AlZn₃Ni₄ (space group I4/mmm), at 7.5 GPa by WC -> electronic density of states near the Fermi level (within about 0.2 eV) 0.366 states/eV per atom
Ag2AlBS4 (space group I-4) by r2SCAN -> per-axis u_rms of B at T = 0 K 6.0 pm, per-axis u_rms of B at T = 300 K 9.3 pm, per-axis u_rms of Al at T = 0 K 5.1 pm, per-axis u_rms of Al at T = 300 K 9.3 pm, per-axis u_rms of S at T = 0 K 5.0 pm, per-axis u_rms of S at T = 300 K 10.0 pm
PbGeSnSSe₂ (space group Amm2) by r2SCAN -> mean interatomic distance between germanium and its 6 nearest neighbouring atoms 2.941 Å
LiAlSiO₄·H₂O (space group Pna2₁) by r2SCAN -> principal component of the electric field gradient at the lithium site 0.039 ×10²¹ V/m², EFG asymmetry parameter η at the Li site 0.26, magnitude of e²qQ/h at the Li site 0.038 MHz, highest Li NQR frequency 0.019 MHz, principal component of the electric field gradient at the aluminum site -0.72 ×10²¹ V/m², EFG asymmetry parameter η at the Al site 0.38
IrSbTe (space group P2₁3), Br at the Te position by HSE06 (remark: further charges may be stable) -> (+/0) thermodynamic transition level above the valence band edge 1.23 eV, (+/0) thermodynamic transition level below the conduction band edge 0.03 eV
CuAg₂P₄O₁₂ (space group C2/c) by r2SCAN -> stiffness coefficient c46 -2.7 GPa
AgY₂F₇ (space group R3̄m) by r2SCAN -> root-mean-square displacement of Ag along one axis at 298 K 0.124 Å, root-mean-square displacement of Y along one axis at 298 K 0.081 Å, root-mean-square displacement of F along one axis at 298 K 0.126 Å
HfTiFe3Ga (space group R3m), double counting: fixed, bands: r2scan, kelvin: 600 by r2SCAN+DMFT at 600 K with a fixed double counting -> magnetic-ion PDOS normalized to the total DOS at the poorer DMFT gap edge (0 when the gap is absent or determined by a wide band) 0.00 %
ThSeS (space group Pnma) by r2SCAN -> volumetric mass density 7.94 g/cc, energy relative to competing phases -53 meV/atom, E_coh 6.03 eV/atom
titanium(II) sulfide (space group P6̄m2), dilute solid solution of copper by r2SCAN (remark: it replaces Ti) -> ΔH_sol at saturation 2.03 eV, volume change 2.8 Å³ per solute atom, strongest solute–vacancy binding energy among neighboring sites 0.52 eV
MnTeO3 (space group Pnma), at 300 K by r2SCAN+U -> grain-interior phonon thermal conductivity parallel to a at 100 nm grain size 1.8 W/(m·K), phonon thermal conductivity in the b direction inside one 100 nm grain 2.4 W/(m·K), lattice thermal conductivity κL of an individual 100 nm crystallite along the c axis 1.8 W/(m·K)
RbLa2Ti2NbO10 (space group P4mm) by r2SCAN shifted to the HSE06 gap -> n(E ⊥ c) at 589 nm 2.11, refractive index nc at 589 nm 2.16
Ga₂Sr₃P₄ (space group C2/c), Si at the Ga position, in the growth that favours it most by r2SCAN with HSE06 band edges -> E_f(q = +1, EF = E_VBM) -0.34 eV, E_f(q = 0, EF = E_VBM) 1.21 eV, E_f(q = -1, EF = E_VBM) 2.79 eV
Al₂O₃–La₂O₃ glass (80 mol% Al₂O₃, 20 mol% La₂O₃) by r2SCAN+rVV10 (remark: a learned potential made the glass) -> gravimetric density 3.946 g/cc, tensile modulus 117.812 GPa, avg. CN of cations 5.004, mean bond length 2.011 Å, formation energy relative to the pure elements -3.342 eV/atom
amorphous Sb33Ge31Te36 by r2SCAN+rVV10 (remark: a learned potential made the glass) -> specific mass 5.75 g/cc
Cu₃RhTi₈ (space group P4/mmm) by r2SCAN -> volume-normalized absorption cross section of a small nanosphere in water (400–700 nm) 15 μm²/μm³, volume-normalized absorption cross section of a small nanosphere in water (700–1350 nm) 4.0 μm²/μm³